Calculated properties

## Sr2ScTaO6 [P21/c, #14], H_i center
DFT (r2SCAN) results
volume that one added H atom takes up: 5.2 Å³